Task: estimate the r2SCAN+rVV10 result for La8Bi5Se (I-4).
Answer: electrons per atom (filled shells, Bi 6p) 3.5, band centre from the Fermi level (filled shells, Bi 6p) -2.49 eV, electrons per atom (filled shells, Se 4p) 4.4 and band centre from the Fermi level (filled shells, Se 4p) -4.36 eV